Calculations on In4As3N (Pm-3m) with r²SCAN (remark: doubtful: the cell and its end members may not have kept one structure) yield a mixing energy relative to InN and InAs in the Fm-3m structure of 294.4 meV per atom.